Calculated properties

Calculations on ordered Ta₃In₀.₅Ga₀.₅ (Pm-3) with r2SCAN yield an atomic volume of 17.9 Å^3/atom.

Calculations on rock-salt tantalum carbide (Fm-3m) (pressure: 4 GPa) with PBEsol (remark: without LO-TO splitting) yield a highest Γ-point phonon frequency of 578 1/cm.

Calculations on Li₂Fe₃VO₈ (Amm2) with HSE06 yield a magnetization M of 0.00 μ_B/atom.

Calculations on lithium hexafluoroferrate (C2/m) with HSE06 yield a calculated band gap of 5.18 eV.